Computed values

According to PBEsol, NiAg2 (space group Fmmm, #69) has a conventional cell volume of 173.9 Å³ and a number of formula units Z of 4.
According to r2SCAN+U, Mn2Rh2S5 (space group Pca21) has a cell volume (72 atoms) of 1306 Å³.
At the MACE-MPA-0 (machine-learned potential) level, Cu4Sn2S2Te3Se (space group P1) shows a unit cell volume (12 atoms) of 304.7 Å³.
At the PBEsol level, VWBC (space group Pm, #6) shows a unit cell volume of 36.89 Å³ and a number of atoms in the cell of 4.